First-principles data

With r2SCAN with HSE06's shift, we obtain for glassy Sb34Ge19Se24Te23 (remark: a learned potential made the glass) a refractive index (1550 nm) of 4.381.
With r2SCAN with HSE06's shift, we obtain for glassy Sb41Te30S29 (remark: a learned potential made the glass) a refractive index (1550 nm) of 3.942.
Calculations on glassy Sb34Ge24As11Te31 with r2SCAN with HSE06's shift (remark: a learned potential made the glass) yield a refractive index (1550 nm) of 5.375.
With r2SCAN with HSE06's shift, we obtain for amorphous Si15Ge6Se54Te25 (remark: a learned potential made the glass) a refractive index (1550 nm) of 2.700.